{"compound": "fluorite-type PbF2(111)/Ru(0001) interface", "method": "r2SCAN+rVV10 with HSE06 band edges", "barrier height Φ_Bn [eV]": 2.43}
{"compound": "P6/mmm TaB2(10-12) on P42/mnm ZnF2(100)", "method": "r2SCAN+rVV10 with HSE06 band edges", "remark": "this method failed a lab check: a barrier's change between two metals on one substrate", "barrier height Φ_Bn [eV]": 0.962, "barrier height Φ_Bp [eV]": 5.19}
{"compound": "film of MoP(10-11) [P-6m2] on MgO(100) [Fm-3m]", "method": "r2SCAN+rVV10 with HSE06 band edges", "remark": "this method failed a lab check: a barrier's change between two metals on one substrate", "barrier height Φ_Bn [eV]": 3.36, "barrier height Φ_Bp [eV]": 3.33}
{"compound": "NiSi deposited on InAlAs2(110)", "method": "r2SCAN with HSE06 band edges", "remark": "this method failed a lab check: a barrier's change between two contacts on one III–V crystal; this method failed a lab check: a barrier's change between two nitrides or other such compounds on Si or Ge", "barrier height Φ_Bn [eV]": 0.377, "barrier height Φ_Bp [eV]": 0.983}
{"compound": "NiSi2 deposited on Si(111), with Sb segregation", "method": "r2SCAN with HSE06 band edges", "remark": "this method failed its lab check", "barrier height Φ_Bn [eV]": 0.36, "barrier height Φ_Bp [eV]": 0.76}
{"compound": "Al deposited on N-terminated diamond(001)", "method": "r2SCAN with HSE06 band edges", "remark": "this method failed its lab check", "barrier height Φ_Bn [eV]": 3.30, "barrier height Φ_Bp [eV]": 2.00}
{"compound": "1L MoTe2/NbS2", "method": "r2SCAN+rVV10 with HSE06 band edges", "remark": "this method failed a lab check: a barrier's change between two contacts, against spectra", "barrier height Φ_Bn [eV]": 1.40, "barrier height Φ_Bp [eV]": -0.0225}
{"compound": "P-3m1 PtSe2(0001) on Fm-3m CaF2(111)", "method": "r2SCAN+rVV10 with HSE06 band edges", "remark": "this method failed a lab check: a barrier's change between two metals on one substrate", "barrier height Φ_Bn [eV]": 4.98, "barrier height Φ_Bp [eV]": 4.51}